First-principles data

Cd5OTe4 (I-4m2), -3.6% uniaxial strain along [001], other dimensions held; evGW0@PBEsol; calculated min. direct gap 1.203 eV